First-principles data

formula	space group	functional	result
NiC₂N₄H₂	Pnnm	r2SCAN meta-GGA	maximum phonon frequency 3471 1/cm; zone-center wavenumber νLO of the highest longitudinal mode 3471 1/cm; phonon band center 848 1/cm; Debye temperature θD from the average phonon frequency 1626 K; largest phonon band gap 1151 1/cm; phonon zero-point energy EZP 157.7 meV/atom
AsCeNSn	R3̄m	r2SCAN+rVV10	valence-band hole effective mass within the ab plane 2.5 m₀; effective hole mass along the crystallographic c axis 0.81 m₀